Computed values

We ran DFT-r2SCAN on Cs3SnF5 [Ibam, #72] and found that its volume of the conventional unit cell (Z = 8) is 1911 Å³.